DFT results

crystal, symmetry, functional, total magnetic moment per formula unit [μB]
molybdite (MoO₃), -, r²SCAN, 0.00
MnSnO3, R3c, WC, 0.00
YNiIr4, P-6m2, r²SCAN, 0.00
NaMnB4, Pbam, r²SCAN, 0.00